{"formula": "Lu5CN4", "sg": "I4/m", "xc": "r2SCAN", "bulk modulus [GPa]": 176}
{"formula": "NaAgO2", "sg": "Cmcm, no. 63", "xc": "HLE17", "mean electron mass [electron masses]": 0.95}
{"formula": "La4SbAs2Te", "sg": "P2/m, no. 10", "xc": "r2SCAN+rVV10", "states at Fermi level with spin-orbit coupling [per eV per atom]": 0.29}
{"formula": "Ca3YCoHf6Ti5O28", "sg": "P1, no. 1", "xc": "the Bethe-Salpeter equation (on r2SCAN's bands)", "binding energy of the lowest singlet exciton by the Bethe-Salpeter equation [eV]": 1.825, "separation of the lowest singlet from the first that isn't dark [meV]": 1825, "height of the lowest singlet exciton above the lowest triplet [meV]": 672.5}